First-principles data

ScLuO₃ in #148 / MACE-MPA-0 (machine-learned potential) / unit cell volume (hexagonal axes, 30 atoms): 382.0 Å³
cubic perovskite AlBiO₃ / r²SCAN / unit cell volume: 53.04 Å³ / number of atoms in the cell: 5
Li₂CrI₄ in #12 / r²SCAN / unit cell volume: 426.5 Å³ / number of atoms in the cell: 14
o-SiP / PBE+D3(BJ) / unit cell volume (48 atoms): 941.5 Å³ / volume per atom: 19.62 Å³